Computed values

Ca2Sn (P63/mmc) was studied in r2SCAN, where its volume of the unit cell equals 180.2 Å³ and its number of formula units Z equals 2.
RhPt5Cu4 (P4/mmm) was studied in MACE-MPA-0 (machine-learned potential), where its volume of the unit cell equals 140.8 Å³ and its number of atoms in the cell equals 10.